First-principles data

Formula, Symmetry, Method, Specific surface energy of the easiest face in its most favourable termination [J m-2], Exposed Si fraction on the most stable surface (top view) [%]
orthorhombic Ca3ZnSi2, #62, r2SCAN, 0.61, 31